{"formula": "LaGaSn2", "sg": "P4/mmm", "xc": "r2SCAN", "La 5d projected DOS at the Fermi level (states/eV per La atom)": 0.31, "La 4f projected DOS at the Fermi level (states/eV per La atom)": 0.13, "Ga 4s projected DOS at the Fermi level (states/eV per Ga atom)": 0.047, "Ga 4p projected DOS at the Fermi level (states/eV per Ga atom)": 0.20, "Sn 5s projected DOS at the Fermi level (states/eV per Sn atom)": 0.044, "Sn 5p projected DOS at the Fermi level (states/eV per Sn atom)": 0.31}
{"formula": "orthorhombic RhPd3As2", "sg": "No. 72", "xc": "r2SCAN", "Rh 4d projected DOS at the Fermi level (states/eV per Rh atom)": 0.53, "Pd 4d projected DOS at the Fermi level (states/eV per Pd atom)": 0.27, "As 4s projected DOS at the Fermi level (states/eV per As atom)": 0.064, "As 4p projected DOS at the Fermi level (states/eV per As atom)": 0.40}
{"formula": "monoclinic Sr2AgZn", "sg": "No. 11", "xc": "r2SCAN", "Sr 4d projected DOS at the Fermi level (states/eV per Sr atom)": 0.77, "Ag 4d projected DOS at the Fermi level (states/eV per Ag atom)": 0.032, "Zn 3d projected DOS at the Fermi level (states/eV per Zn atom)": 0.004}
{"formula": "trigonal Ba3Pt2Zn2As4", "sg": "No. 164", "xc": "r²SCAN+rVV10", "Ba 5d projected DOS at the Fermi level (states/eV per Ba atom)": 0.26, "Pt 5d projected DOS at the Fermi level (states/eV per Pt atom)": 0.81, "Zn 3d projected DOS at the Fermi level (states/eV per Zn atom)": 0.003, "As 4s projected DOS at the Fermi level (states/eV per As atom)": 0.015, "As 4p projected DOS at the Fermi level (states/eV per As atom)": 0.57}
{"formula": "tetragonal CaInP", "sg": "No. 129", "xc": "r²SCAN+rVV10", "Ca 3d projected DOS at the Fermi level (states/eV per Ca atom)": 0.077, "In 5s projected DOS at the Fermi level (states/eV per In atom)": 0.061, "In 5p projected DOS at the Fermi level (states/eV per In atom)": 0.21, "P 3p projected DOS at the Fermi level (states/eV per P atom)": 0.37}
{"formula": "orthorhombic MgZr5Ir6", "sg": "No. 71", "xc": "r2SCAN", "Zr 4d projected DOS at the Fermi level (states/eV per Zr atom)": 0.83, "Ir 5d projected DOS at the Fermi level (states/eV per Ir atom)": 0.35}
{"formula": "tetragonal SrCoAl6", "sg": "No. 123", "xc": "r2SCAN", "Sr 4d projected DOS at the Fermi level (states/eV per Sr atom)": 0.34, "Co 3d projected DOS at the Fermi level (states/eV per Co atom)": 0.78, "Al 3p projected DOS at the Fermi level (states/eV per Al atom)": 0.29}
{"formula": "tetragonal CrMn2ZnN", "sg": "No. 123", "xc": "r2SCAN", "Cr 3d projected DOS at the Fermi level (states/eV per Cr atom)": 0.32, "Mn 3d projected DOS at the Fermi level (states/eV per Mn atom)": 0.21, "Zn 3d projected DOS at the Fermi level (states/eV per Zn atom)": 0.009, "N 2p projected DOS at the Fermi level (states/eV per N atom)": 0.034}
{"formula": "cubic ScMgRh2", "sg": "No. 225", "xc": "r2SCAN", "Sc 3d projected DOS at the Fermi level (states/eV per Sc atom)": 0.32, "Rh 4d projected DOS at the Fermi level (states/eV per Rh atom)": 0.38}
{"formula": "tetragonal Ag2BiGeTe4", "sg": "No. 121", "xc": "r²SCAN+rVV10", "Ag 4d projected DOS at the Fermi level (states/eV per Ag atom)": 0.018, "Bi 6s projected DOS at the Fermi level (states/eV per Bi atom)": 0.025, "Bi 6p projected DOS at the Fermi level (states/eV per Bi atom)": 0.98, "Ge 4s projected DOS at the Fermi level (states/eV per Ge atom)": 0.14, "Ge 4p projected DOS at the Fermi level (states/eV per Ge atom)": 0.23, "Te 5s projected DOS at the Fermi level (states/eV per Te atom)": 0.034}
{"formula": "La3MgPd12", "sg": "P4/mmm", "xc": "r2SCAN", "La 5d projected DOS at the Fermi level (states/eV per La atom)": 0.38, "La 4f projected DOS at the Fermi level (states/eV per La atom)": 0.027, "Pd 4d projected DOS at the Fermi level (states/eV per Pd atom)": 0.35}